Computed values

DFT-PBE gives calcium iron vanadium oxide (Ca2FeVO6) in P4/mmm (remark: another spin order may be lower) a magnetic moment per formula unit of 2.48 μB.

DFT (r2SCAN) gives NaCuMnS2 in P3m1 a magnetic moment per formula unit of 0.00 μB.

DFT (LDA) predicts that MgMnTe2 in Pmn21 (remark: not the ground state) has a magnetic moment per formula unit of 5.0 μB.

DFT-PBE predicts that intermetallic CsRbAu2 in P63/mmc has a magnetic moment per formula unit of 0.00 μB.

r²SCAN+rVV10 gives intermetallic BaAg3Zn2 in P6/mmm a magnetic moment per formula unit of 0.00 μB.

DFT (r2SCAN) predicts that TaAl2 in Pnma has a magnetic moment per formula unit of 0.00 μB.

DFT (r2SCAN) predicts that Fe3Co4Si in I4/mmm has a magnetic moment per formula unit of 15.72 μB.

rev-vdW-DF2 predicts that strontium bismuth telluride (SrBi2Te4) in R-3m has a magnetic moment per formula unit of 0.00 μB.

hybrid DFT (HSE06) gives intermetallic NbRuMo4 in Cmm2 (remark: another spin order may be lower) a magnetic moment per formula unit of 1.32 μB.

r²SCAN+rVV10 gives KLaPuBr6 in P-31c a magnetic moment per formula unit of 6.00 μB.

DFT (r2SCAN) predicts that MnVSe2 in Pnnm has a magnetic moment per formula unit of 0.00 μB.

DFT (r2SCAN) gives KNaGeF6 in P4/nmm a magnetic moment per formula unit of 0.00 μB.